Within r2SCAN, the (001) face of tetragonal yttrium hafnium nitride (Y5Hf3N8) [P4/mmm, tetragonal] is found to have a surface energy γ of 1.28 J/m^2.
Within PBEsol, hexagonal V-Ni-Be compound VNi2Be(0001) [P63/mmc, hexagonal] (non-spin-polarized) is found to have a surface energy γ of 2.65 J/m^2.
cubic SiV3(110) was studied in r2SCAN, where its surface energy γ equals 2.65 J/m^2.
Within r2SCAN, cubic Sc-Ni-Cu-Ga compound ScNiCuGa(331) [F-43m, cubic] (non-spin-polarized) is found to have a surface energy γ of 1.56 J/m^2.
rhombohedral Ca2IP(0001) [R-3m, rhombohedral] was studied in r2SCAN, where its surface energy γ equals 0.35 J/m^2.
monoclinic As4Hg3Sb2(10-1) [C2/c, monoclinic] was studied in r2SCAN+rVV10, where its surface energy γ equals 0.52 J/m^2.
rhombohedral O12TeY6(21-34) [R-3, rhombohedral] (outermost layer Y2O3, subsurface Y2TeO6) was studied in r2SCAN, where its surface energy γ equals 1.42 J/m^2.
Within r2SCAN, hexagonal B2C2W3(10-10) [P63/mmc, hexagonal] is found to have a surface energy γ of 3.69 J/m^2.
Within MACE-MPA-0 (machine-learned potential), orthorhombic Ru-Ni-Cu compound RuNiCu(010) [Imm2, orthorhombic] (thickness t = 9.0 Å) is found to have a surface energy γ of 2.05 J/m^2.
The (11-20) face of rhombohedral zirconium nitride (Zr3N2) [R3m, rhombohedral] (thickness t = 8.0 Å) was studied in HISS (remark: doubtful: it includes the strain energy of another functional's geometry), where its surface energy γ equals 2.28 J/m^2.
Within r2SCAN, the (111) face of orthorhombic calcium zinc silicide (Ca2Zn3Si) [Fmmm, orthorhombic] (outermost layer ZnSi, subsurface 2 Ca) is found to have a surface energy γ of 0.89 J/m^2.
Within r2SCAN, the (112) surface of Zr3ReOsSi2 [I41md] is found to have a surface energy γ of 1.56 J/m^2.
Within r2SCAN, the (211) surface of Al2AsP [I-42d] is found to have a surface energy γ of 1.15 J/m^2.
The (210) face of orthorhombic gadolinium titanium oxide (Gd2TiO5) [Pnma, orthorhombic] (outermost layer 3 O, subsurface O) was studied in r2SCAN, where its surface energy γ equals 0.88 J/m^2.
trigonal AlMg3Mo6N12Ni(2-1-13) [P312, trigonal] was studied in r2SCAN, where its surface energy γ equals 2.42 J/m^2.
Within PBEsol, hexagonal Zr-Ir-Pd-Al compound Zr3Ir2PdAl3(10-10) [P-62m, hexagonal] (thickness t = 18.5 Å) is found to have a surface energy γ of 2.34 J/m^2.
The (11-26) surface of In2SnTe [R3m] was studied in r2SCAN+rVV10, where its surface energy γ equals 0.44 J/m^2.
Within r2SCAN, 4H-S2Sn(10-10) is found to have a surface energy γ of 0.40 J/m^2.
Within r2SCAN+rVV10, the (102) face of tetragonal cadmium gallium tin phosphide (CdGa2SnP4) [I-4, tetragonal] is found to have a surface energy γ of 0.92 J/m^2.
Within r2SCAN, the (111) surface of BaPdGe2 [Cmcm] is found to have a surface energy γ of 0.65 J/m^2.
rhombohedral AgLaSeTe(11-20) [R-3m, rhombohedral] (thickness t = 11.8 Å) was studied in HISS (remark: doubtful: it includes the strain energy of another functional's geometry), where its surface energy γ equals 0.46 J/m^2.
Within r2SCAN+rVV10, InTe-II(100) (outermost layer InTe, subsurface InTe) is found to have a surface energy γ of 0.37 J/m^2.
Within SevenNet-0 (machine-learned potential), tetragonal Nb-Rh compound Nb2Rh(100) [I4/mcm, tetragonal] (thickness t = 9.3 Å) is found to have a surface energy γ of 2.15 J/m^2.
Within r2SCAN, tetragonal Ho2O2Se(105) [I4/mmm, tetragonal] is found to have a surface energy γ of 0.99 J/m^2.
The (010) face of orthorhombic barium zinc arsenide (BaZn2As2) [Pnma, orthorhombic] was studied in r2SCAN+rVV10, where its surface energy γ equals 0.82 J/m^2.
orthorhombic Y-Co-Ni compound YCo3Ni2(110) [Cmmm, orthorhombic] was studied in r2SCAN, where its surface energy γ equals 1.84 J/m^2.
trigonal Pt-Cu-Al compound PtCuAl3(11-20) [P3m1, trigonal] (thickness t = 8.4 Å) was studied in AM05 (remark: doubtful: it includes the strain energy of another functional's geometry), where its surface energy γ equals 1.50 J/m^2.
The (11-20) face of rhombohedral magnesium titanium oxide (Mg2Ti3O8) [R-3m, rhombohedral] was studied in r2SCAN, where its surface energy γ equals 1.04 J/m^2.
Within r2SCAN, the (102) face of orthorhombic lithium strontium arsenide (LiSrAs) [Pnma, orthorhombic] is found to have a surface energy γ of 0.76 J/m^2.
The (010) surface of CaLaIrCu [Amm2] (10.1 Å film) was studied in PBEsol, where its surface energy γ equals 1.23 J/m^2.
Within PBEsol, the (100) surface of IrPdZnSn [I-4m2] (10.3 Å film) is found to have a surface energy γ of 1.35 J/m^2.
tetragonal CuGa2La2NaO12Ta2(101) [P42/n, tetragonal] was studied in r2SCAN, where its surface energy γ equals 1.21 J/m^2.